DFT results

formula	space group	theory	result
Mg2ZrNi9	R-3m	r2SCAN	energy above hull 10 meV/atom; cohesive energy 4.47 eV/atom; states at Fermi level 0.75 per eV per atom; unenhanced Sommerfeld coefficient 21.2 mJ/(mol K²); density 7.33 g/cm³
HgPu2F7	Cmmm	r2SCAN	energy above hull 132 meV/atom; cohesive energy 4.80 eV/atom; states at Fermi level 0.62 per eV per atom; unenhanced Sommerfeld coefficient 14.7 mJ/(mol K²); density 6.89 g/cm³; formation energy with spin-orbit coupling -3.492 eV/atom